Computed values

Compound, Space group, Theory, Result
intermetallic NbCo2Al, "P4/mmm, No. 123", r2SCAN meta-GGA, volume of the unit cell (4 atoms) 50.31 Å³
CaVF5 (calcium vanadium fluoride), "C2/c, No. 15", r2SCAN+U, volume of the unit cell 406.0 Å³; number of formula units Z 4; volume per atom 14.50 Å³
MgIr2O6 (magnesium iridium oxide), "P42/mnm, No. 136", r2SCAN meta-GGA, volume of the unit cell 189.5 Å³; number of formula units Z 2
BiTiO3, R3m, r2SCAN+rVV10, volume of the unit cell (hexagonal axes) 187.8 Å³; number of formula units Z 3
SnSi5 (tin silicide), "P3m1, No. 156", PET-OMat-S (machine-learned potential), volume of the unit cell 136.1 Å³; number of formula units Z 1
intermetallic FeCu4CoAl6, "Amm2, No. 38", DFT (PBEsol), volume of the unit cell (Z = 2) 295.7 Å³
K2B4O5(OH)4·H2O, "P-1, No. 2", r2SCAN meta-GGA, volume of the unit cell (Z = 2) 446.6 Å³; volume per atom 10.15 Å³
Fe2MnNi3B6, Amm2, SevenNet-0 (machine-learned potential), volume of the unit cell 194.5 Å³; number of formula units Z 2
intermetallic Ru7Al, "Fmm2, No. 42", DFT (PBEsol), volume of the unit cell (Z = 4) 428.6 Å³
intermetallic AlCu3, "Pmmm, No. 47", PET-OMAD-S (machine-learned potential), volume of the unit cell (4 atoms) 48.24 Å³; volume per atom 12.06 Å³
Hg3Se2Cl2, "I213, No. 199", r2SCAN meta-GGA, volume of the unit cell (Z = 4) 774.5 Å³; volume per atom 27.66 Å³
YMgNO, "Pmc21, No. 26", DFT-LDA, volume of the unit cell (Z = 2) 110.4 Å³